Computed values

MACE-MPA-0 (machine-learned potential) gives LaMnTiSi2 (space group I-4m2) a cell volume V (10 atoms) of 185.5 Å³ and a volume per atom of 18.55 Å³.
PET-MAD-S 1.6 (machine-learned potential) predicts that PbGe3Sn8S8Te2Se2 (space group Cm) has a cell volume of 1291 Å³, a number of atoms in the cell of 48 and a volume per atom of 26.89 Å³.
r2SCAN predicts that ScTi3Fe8 (space group P3m1) has a unit cell volume of 164.2 Å³ and a number of formula units Z of 1.
EAM (force field) predicts that TaWMo (space group Fmm2) has a unit cell volume (Z = 4) of 196.8 Å³.
r2SCAN predicts that hexagonal close-packed Sn has a unit-cell volume of 54.00 Å³ and a number of atoms in the cell of 2.
r2SCAN predicts that Ti2HfZrRh12 (space group I4/mmm) has a unit-cell volume of 465.7 Å³ and a number of atoms in the cell of 32.
HSE06 predicts that AlSiS3 (space group P-31m) has a unit cell volume (10 atoms) of 192.1 Å³.
PBE predicts that CaMg2Bi2 (space group P-3m1) has a unit cell volume (5 atoms) of 153.4 Å³ and a volume per atom of 30.68 Å³.